Simulation summary

We ran r2SCAN+U on Co₅AlO₈ (space group No. 166) and found that its elastic constant (C11) is 352 GPa, its elastic constant (C12) is 159 GPa, its elastic constant (C13) is 132 GPa, its elastic constant (C33) is 373 GPa, its elastic constant (C44) is 83.5 GPa and its elastic constant (C14) is 27.3 GPa.
We ran r2SCAN+rVV10 on Ba₈NSe₃S₃ (space group No. 166) and found that its elastic constant (C11) is 67.5 GPa, its elastic constant (C12) is 23.0 GPa, its elastic constant (C13) is 29.3 GPa, its elastic constant (C33) is 62.8 GPa, its elastic constant (C44) is 28.6 GPa and its elastic constant (C14) is -9.0 GPa.
When ZnGa₂GeN₄ (space group No. 121) is calculated with r²SCAN, the elastic constant (C11) is 279 GPa, the elastic constant (C12) is 147 GPa, the elastic constant (C13) is 153 GPa, the elastic constant (C33) is 275 GPa, the elastic constant (C44) is 156 GPa and the elastic constant (C66) is 151 GPa.
We ran r2SCAN+U on Zn₂VWO₆ (space group No. 14) and found that its elastic constant (C11) is 322 GPa, its elastic constant (C12) is 159 GPa, its elastic constant (C13) is 132 GPa, its elastic constant (C22) is 381 GPa, its elastic constant (C23) is 130 GPa and its elastic constant (C33) is 311 GPa.